| Formula | Space group | Case | Theory | Remark | Result |
|---|---|---|---|---|---|
| Mg2ScTaO6 | P-1 | - | r2SCAN+rVV10 | - | net spin moment 0.00 μB/atom |
| Sc-first Zr3Si5/Si interface with 1/3 Ga in plane 1 and a doping concentration of 3 × 10²⁰ cm⁻³ | - | - | r2SCAN | - | electron barrier height 0.336 eV; energy depth of E_F within the slab's own electronic bands 0.00 eV; log10 specific contact resistivity, p-type -8.65 Ω cm² |
| NiSc6Cl10 | P-1 | - | r2SCAN+rVV10 with independent particles and HSE06's gap, where absorption reaches 1 per μm | by direct transitions alone, 0.11 eV above the indirect gap | E(α = 1 μm⁻¹) 1.16 eV |
| TlMgCl3 | P63/mmc | - | HSE | - | computed E_g^dir 5.53 eV; computed electronic band gap E_g with SOC included 5.17 eV |
| NbSi31 | I-43m | - | r²SCAN | - | heat of formation 0.10 eV atom⁻¹ |
| Gd4Pt3Bi4 | P-43m | - | r²SCAN | - | ρ_calc 11.43 g/cm³; energy relative to competing phases 47 meV atom⁻¹; E_coh 4.91 eV atom⁻¹; density of states at the Fermi level 0.08 per eV per atom |
| K4HgCS | R3m | (0001) in-plane biaxial strain of +2% | GGA-PBEsol | - | energy relative to the unstrained structure 1.847 meV atom⁻¹; mean biaxial stress (tension positive) 0.791 GPa |
| ThRuC6 | P6/mmm | - | r2SCAN+rVV10 | the magnetic order is undecided | net spin moment 0.07 μB/atom |
| SbAsF6 | R3m | - | r2SCAN+D4 | - | ρ_calc 3.84 g/cm³; energy relative to competing phases 23 meV atom⁻¹ |
| CaY2Te3 | Immm | - | r2SCAN+rVV10 | - | V/N 29.6 Å³ per atom |
| Ho3Rh2Ge3 | Cmcm | - | r2SCAN+rVV10 | - | heat of formation -1.06 eV atom⁻¹ |
| TlSnBrF2 | Amm2 | - | rev-vdW-DF2 | - | heat of formation -1.63 eV atom⁻¹ |
| cubic rubidium hexafluorotitanate | - | - | r2SCAN+rVV10 | - | dn_avg/dP 17.72 10⁻³ per GPa; largest stress-optical coefficient 0.51 per TPa; maximum acousto-optic figure of merit M_2 for longitudinal waves 6.54 10⁻¹⁵ s³/kg; max. Brillouin FOM (n⁷p²/ρv) 86.0 10⁻⁹ m² s/kg |
| Pr4Al3Si5 | Pmm2 | - | r²SCAN | - | V/N 21.9 Å³ per atom |
| ZrSnCl6 | R-3 | - | G0W0 with the Bethe-Salpeter equation (from r2SCAN) | estimated for the indirect exciton, with the direct one at 3.71 eV | computed G0W0+BSE optical gap 3.60 eV |
| Cs2PuF6 | Fm-3m | - | r2SCAN+rVV10 | - | ρ_calc 5.34 g/cm³; E_coh 4.68 eV atom⁻¹ |